Computed values

Si: the Si(001) surface with 2 Ge, 1 Sb and 1 Si added, structure 5fcd54 by DFT-r2SCAN -> E − E_start -0.05 eV